Calculations on AgAlTe2 (101) deposited on YNiBi (110) with r2SCAN+rVV10 with HSE06 band edges yield a valence band discontinuity ΔEv (positive if higher in AgAlTe2) of -1.13 eV and a conduction band discontinuity ΔEc (positive if higher in AgAlTe2) of 0.61 eV.
Calculations on PbZrO3 (100) deposited on c-BN (110) with r2SCAN+rVV10 with HSE06 band edges yield a valence band discontinuity ΔEv (positive if higher in PbZrO3) of 1.79 eV and a conduction band discontinuity ΔEc (positive if higher in PbZrO3) of -0.47 eV.
Calculations on ZnSnP2 (100) deposited on Si3Ge (110) [diamond structure (100)] with r2SCAN+rVV10 with HSE06 band edges (remark: not checked against measurements) yield a valence band discontinuity ΔEv (positive if higher in ZnSnP2) of -0.70 eV and a conduction band discontinuity ΔEc (positive if higher in ZnSnP2) of 0.19 eV.
Calculations on BaF2 (110) deposited on InP (100), coincidence cell 4 with r2SCAN+rVV10 with HSE06 band edges yield a valence band discontinuity ΔEv (positive if higher in BaF2) of -4.98 eV and a conduction band discontinuity ΔEc (positive if higher in BaF2) of 2.47 eV.
Calculations on AlSb (110) deposited on In6S7 (100) with r2SCAN+rVV10 with HSE06 band edges yield a valence band discontinuity ΔEv (positive if higher in AlSb) of -0.176 eV and a conduction band discontinuity ΔEc (positive if higher in AlSb) of 0.674 eV.
With r2SCAN+rVV10 with HSE06 band edges, we obtain for MgF2 (110) deposited on SrTiO3 (100) a valence band discontinuity ΔEv (positive if higher in MgF2) of -3.35 eV and a conduction band discontinuity ΔEc (positive if higher in MgF2) of 2.95 eV.
With r2SCAN+rVV10 with HSE06 band edges, we obtain for hexagonal GaN (10-10) deposited on AlF3 (01-12) a valence band discontinuity ΔEv (positive if higher in GaN) of 5.26 eV and a conduction band discontinuity ΔEc (positive if higher in GaN) of -2.29 eV.
Calculations on Cmcm KCuO2(010) on Fm-3m GeTe(100) with r2SCAN+rVV10 with HSE06 band edges yield a valence band discontinuity ΔEv (positive if higher in KCuO2) of -0.94 eV and a conduction band discontinuity ΔEc (positive if higher in KCuO2) of 1.72 eV.
With r2SCAN+rVV10 with HSE06 band edges, we obtain for AgScO2 (01-12) deposited on ZnTe (110) a valence band discontinuity ΔEv (positive if higher in AgScO2) of -1.57 eV and a conduction band discontinuity ΔEc (positive if higher in AgScO2) of -0.08 eV.
Calculations on I-42d MgGeAs2(001) on Pnma SrHfO3(010) with r2SCAN+rVV10 with HSE06 band edges yield a valence band discontinuity ΔEv (positive if higher in MgGeAs2) of 2.98 eV and a conduction band discontinuity ΔEc (positive if higher in MgGeAs2) of -1.25 eV.
Calculations on CdAs2 (110) deposited on CuBSe2 (110) with r2SCAN+rVV10 with HSE06 band edges yield a valence band discontinuity ΔEv (positive if higher in CdAs2) of 0.40 eV and a conduction band discontinuity ΔEc (positive if higher in CdAs2) of -1.03 eV.
Calculations on InP (111)B deposited on SrZn2P2 (0001) with r2SCAN+rVV10 with HSE06 band edges yield a valence band discontinuity ΔEv (positive if higher in InP) of -0.347 eV and a conduction band discontinuity ΔEc (positive if higher in InP) of -0.411 eV.
With r2SCAN+rVV10 with HSE06 band edges, we obtain for Te (10-10) deposited on Zn2SnO4 (010) [spinel (110)] a valence band discontinuity ΔEv (positive if higher in Te) of 2.29 eV and a conduction band discontinuity ΔEc (positive if higher in Te) of -0.11 eV.
With r2SCAN+rVV10 with HSE06 band edges, we obtain for AgInSe2 (110) deposited on ZnSnAs2 (110) a valence band discontinuity ΔEv (positive if higher in AgInSe2) of -0.566 eV and a conduction band discontinuity ΔEc (positive if higher in AgInSe2) of -0.327 eV.
Calculations on LaOCl (001) deposited on NdOCl (001) with r2SCAN+rVV10 with HSE06 band edges (remark: 4f levels left out) yield a valence band discontinuity ΔEv (positive if higher in LaOCl) of -0.215 eV and a conduction band discontinuity ΔEc (positive if higher in LaOCl) of -0.552 eV.
With r2SCAN+rVV10 with HSE06 band edges, we obtain for F-43m ZnSe(110) on Pnma YScO3(001) a valence band discontinuity ΔEv (positive if higher in ZnSe) of 1.44 eV and a conduction band discontinuity ΔEc (positive if higher in ZnSe) of -2.52 eV.